Computed values

U₃O₈ in Ama2; r²SCAN+U; bulk modulus divided by modulus of rigidity: 3.03; speed of longitudinal sound waves: 5.18 km s⁻¹; shear wave velocity: 2.48 km s⁻¹; average sound velocity: 2.79 km s⁻¹; Debye temp.: 335 K; κ_min: 0.92 W/(m·K)
CaSc₂O₄ in Pnma; r2SCAN meta-GGA; εs: 20.1
Ta₂GaC(0001)/LaCuO₃(112̄0) interface; r²SCAN+rVV10; work of separation per unit area: 6.33 J/m2; d_min (film–substrate): 1.91 Å; ΔΦ (Ta₂GaC relative to LaCuO₃): -0.923 eV
AsP in R3̄m; r²SCAN+rVV10; spectral reflectance R(λ) at 450 nm: 53 %; spectral reflectance R(λ) at 550 nm: 49 %; spectral reflectance R(λ) at 633 nm: 45 %; spectral reflectance R(λ) at 650 nm: 45 %
Ta4Fe3 in I4/mmm; r2SCAN meta-GGA; computed band gap including spin-orbit coupling: 0.00 eV
Sc4IrAl3 in Pmmm; r2SCAN meta-GGA; shortest Sc–Ir distance: 2.77 Å; shortest Sc–Al distance: 2.87 Å
HfZrTiPd₄As₄ in Pm; r2SCAN meta-GGA; rigidity modulus: 54.1 GPa; Young's modulus E: 143 GPa; Poisson's ratio ν: 0.33; calculated density: 8.92 g/cm^3; bulk modulus (K): 135 GPa; elastic anisotropy index Aᵁ: 0.24
AgCd₂InS₄ in I4̄2m; r²SCAN and r²SCAN+rVV10 (remark: signs depend on the cell's orientation); EO coefficient r63: 3.10 pm/V; EO coefficient r41: 2.93 pm/V
Ho2Fe2O7 in Fd-3m; r²SCAN+U; Fe local moment (4f moments not included): 3.61 Bohr magnetons
crystalline W3YN4 on amorphous ZrO2 with 7 O/nm² between them; r2SCAN meta-GGA (remark: a learned potential made the glass); vacuum WF of the gate electrode with the dielectric removed: 4.314 eV
Ca2Sb in I4/mmm; r²SCAN + spin-orbit coupling (remark: The undoped crystal's own electrons and holes change the coefficient by 10 μV/K or more up to 10²⁰ per cm³ at 300 K, up to 10²¹ at 600 K and up to 10²¹ at 900 K, and the second set's often at heavier doping and lower temperature too. Those values, of which some even have their sign reversed, hang on the gap, and on giving electrons and holes the same relaxation time. r2SCAN usually makes a gap too narrow. HSE06 gives these bands a gap of 0.43 eV); thermopower of the undoped material at 300 K assuming DOS-proportional scattering: -198 μV K⁻¹; thermopower of the undoped material at 600 K assuming DOS-proportional scattering: -167 μV K⁻¹; thermopower of the undoped material at 900 K assuming DOS-proportional scattering: -143 μV K⁻¹
ZrTiAg in I4mm, +2% uniaxial deformation along [100]; HSE06 hybrid DFT; computed E_gap: 0.00 eV